Crystal; Symmetry; Method; Calculated E_g,dir − E_g (G0W0, no excitonic effects) [eV]
monoclinic ScOF; #14; G0W0 from r2SCAN; 0.12
GeNbCl₅F₃; #2; G0W0 from r2SCAN; 0.03